Formula & Symmetry & System & Theory & Remark & Result \\
\hline
rhombohedral Pt$_{3}$Pd$_{4}$ & R3 & - & r2SCAN+rVV10 & - & density of states within about 0.2 eV of the Fermi level 1.803 states/eV per atom \\
cubic CaYAgIn & F$\bar{4}$3m & - & r2SCAN meta-GGA & - & density of states within about 0.2 eV of the Fermi level 0.488 states/eV per atom; mean Fermi velocity 5.948 10⁵ m/s; Drude plasma energy (mean over directions) 4.452 eV; resistivity times mean free path, ρλ (mean over directions) 15.11 10⁻¹⁶ Ω m² \\
cubic V$_{6}$AlZn & Pm$\bar{3}$ & - & PBEsol+SOC & - & density of states within about 0.2 eV of the Fermi level 1.877 states/eV per atom \\
L12 TiCo3 & Pm-3m & +1.5% uniaxial strain along [111] & PBEsol+SOC & - & density of states within about 0.2 eV of the Fermi level 1.310 states/eV per atom; largest spin moment on one atom 0.991 μB; largest orbital moment on one atom, in size 0.050 μB \\
monoclinic Cu$_{7}$Al$_{3}$ & C2/m & (100) facet, 12.8 Å film & DFT-LDA & - & density of states within about 0.2 eV of the Fermi level 0.356 states/eV per atom \\
Sb3Se4 & R-3m & -2.4% uniaxial strain along [11-20] & HSE06+D3(BJ) & - & density of states within about 0.2 eV of the Fermi level 0.230 states/eV per atom \\
orthorhombic ZrTiN & Pmmn & (100) facet, 9.5 Å film & r2SCAN+SOC & - & density of states within about 0.2 eV of the Fermi level 0.761 states/eV per atom \\
tetragonal FeCu$_{2}$Ga$_{4}$ & I4/mmm & - & r2SCAN+rVV10 & doubtful: a missing or small moment may come from starting with too little spin, or none & density of states within about 0.2 eV of the Fermi level 0.435 states/eV per atom \\
tetragonal WFe$_{6}$Ir & P4/mmm & - & WC & - & density of states within about 0.2 eV of the Fermi level 0.981 states/eV per atom; spin polarisation near the Fermi level -10.55 %; largest spin moment on one atom 2.551 μB; magnetocrystalline anisotropy (positive for an easy axis) -0.660 meV/atom; magnetocrystalline anisotropy per volume (positive for an easy axis) -8.806 MJ/m³; orbital moment of the most magnetic element 0.080 μB \\
rhombohedral LiIr$_{2}$AgO$_{6}$ & R3 & +2% uniaxial strain along [11-20], other dimensions held & DFT (PBEsol) & - & density of states within about 0.2 eV of the Fermi level 0.653 states/eV per atom; energy relative to the unstrained cell 3.776 meV/atom; uniaxial stress, positive in tension 6.074 GPa \\
trigonal CaMgZn$_{2}$Al$_{2}$ & P$\bar{3}$m1 & on the lattice of BaMgZn2Al2 & r2SCAN meta-GGA & - & density of states within about 0.2 eV of the Fermi level 0.387 states/eV per atom; Drude plasma energy (mean over directions) 5.420 eV; Drude plasma energy (in the basal plane) 5.502 eV; Drude plasma energy (along c) 5.255 eV; resistivity times mean free path, ρλ (mean over directions) 14.38 10⁻¹⁶ Ω m²; resistivity times mean free path, ρλ (in the basal plane) 13.86 10⁻¹⁶ Ω m² \\
tetragonal YRh$_{2}$NiB & P4/mmm & +2% uniaxial strain along [100], other dimensions held & r2SCAN-L & - & density of states within about 0.2 eV of the Fermi level 0.071 states/eV per atom; energy relative to the unstrained cell 5.143 meV/atom; uniaxial stress, positive in tension 5.980 GPa \\